Simulation summary

## Ca2SnO4 (Pbam)
r2SCAN+rVV10 results
Wad on Ag(111) (r²SCAN+rVV10): 0.87 J m-2
γ_int with Ag(111) (r²SCAN+rVV10): 1.88 J m-2
Wad/W_coh with Ag(111) (r²SCAN+rVV10): 0.37